Calculated properties

| Compound | Symmetry | Theory | DOS at EF [per eV per atom] |
|---|---|---|---|
| HfZrCN | R3m, No. 160 | r²SCAN | 0.23 |
| NaAg2IrCl8 | P2/m | r2SCAN+rVV10 | 0.54 |
| Sc2NiAuC | P4/mmm, No. 123 | r²SCAN | 0.63 |
| CaAg8Te6 | R-3, No. 148 | r2SCAN+rVV10 | 0.50 |
| Ce2Ru2In3 | Pnma, No. 62 | r²SCAN | 0.48 |
| Sc2AgIn | P4/mmm | r²SCAN | 0.70 |
| SrMg2Au2Ga2 | R-3m, No. 166 | r²SCAN | 0.41 |
| CaIrGa2Al2 | Pmma, No. 51 | r²SCAN | 0.21 |
| MgAu7Al2 | I4/mmm | r²SCAN | 0.28 |
| LaPd2Al3 | P6/mmm, No. 191 | r²SCAN | 0.42 |
| AlTi2V2N3 | P63/mmc, No. 194 | r²SCAN | 0.25 |
| Y3BiTe2 | Immm, No. 71 | r2SCAN+rVV10 | 0.47 |
| Mg7Al3 | C2/m, No. 12 | r²SCAN | 0.36 |
| Sc4GeSeS2 | P2/m, No. 10 | r²SCAN | 0.36 |
| MoSb2 | Cmc21, No. 36 | r²SCAN | 0.14 |
| NdMnGeH | P4/nmm, No. 129 | r²SCAN | 0.028 |